First-principles data

Compound	Symmetry	Functional	Result
Y6Zr3N8F2	R-3m, No. 166	r²SCAN+rVV10	unit cell volume (hexagonal axes) 778.1 Å³; number of formula units Z 3
CoPt3SiGe3	Pm, No. 6	AM05	unit cell volume (8 atoms) 120.1 Å³
BiRhSe	P2_13, No. 198	r²SCAN+rVV10	unit cell volume (12 atoms) 251.5 Å³
In4GaB3N8	P3m1, No. 156	r2SCAN meta-GGA	unit cell volume 182.1 Å³; number of formula units Z 1
Rb4Au2BiP	Amm2, No. 38	r²SCAN+rVV10	unit cell volume 552.8 Å³; number of atoms in the cell 16; volume per atom 34.55 Å³
Al2NP	P-3m1, No. 164	PET-OMat-S (machine-learned potential)	unit cell volume (Z = 1) 47.62 Å³
SrCu2SiTe4	I222, No. 23	r2SCAN meta-GGA	unit cell volume (Z = 2) 474.3 Å³
LaZnAl	Ima2, No. 46	MACE-MPA-0 (machine-learned potential)	unit cell volume (Z = 4) 280.1 Å³
Ge3AsTe4	Imm2, No. 44	r²SCAN+rVV10	unit cell volume 417.0 Å³; number of atoms in the cell 16
SmCrSe3	Pnma, No. 62	r2SCAN meta-GGA	unit cell volume (Z = 4) 431.8 Å³
SrNiCu2	R3m, No. 160	AM05	unit cell volume (hexagonal axes, 12 atoms) 225.2 Å³
Al2ZrS5	P3m1, No. 156	r²SCAN+rVV10	unit cell volume 1664 Å³; number of atoms in the cell 80; volume per atom 20.80 Å³
MnPd2Pt	P4/mmm, No. 123	revTPSS	unit cell volume 57.70 Å³; number of formula units Z 1
ZrAl	Pm-3m	DFT (PBEsol)	unit cell volume 37.76 Å³; number of atoms in the cell 2
α-quartz SiO2	P3221	r²SCAN+D4	unit cell volume 111.8 Å³; number of atoms in the cell 9
KNaO	P4/nmm, No. 129	r2SCAN meta-GGA	unit cell volume (6 atoms) 97.14 Å³
NaBeAs	P4/nmm, No. 129	SevenNet-0 (machine-learned potential)	unit cell volume (6 atoms) 106.4 Å³; volume per atom 17.73 Å³
Na2SrInF8	Pmmm, No. 47	r2SCAN meta-GGA	unit cell volume (Z = 1) 162.0 Å³
K10PdPtAg2O4	I4/mmm	SevenNet-0 (machine-learned potential)	unit cell volume 1080 Å³; number of atoms in the cell 36
La2CuFeO6	R-3, No. 148	r²SCAN+U	unit cell volume (hexagonal axes) 360.3 Å³; number of atoms in the cell 30; volume per atom 12.01 Å³
CsMo3S3	P6_3/m, No. 176	r2SCAN meta-GGA	unit cell volume (14 atoms) 340.1 Å³
YCuAl	P-62m, No. 189	LAK	unit cell volume 176.7 Å³; number of atoms in the cell 9
Sr2TiO3(TeO3)	R3	r2SCAN meta-GGA	unit cell volume (hexagonal axes, 30 atoms) 433.5 Å³
Be4CdTe5	I-4m2, No. 119	TPSS	unit cell volume 502.8 Å³; number of formula units Z 2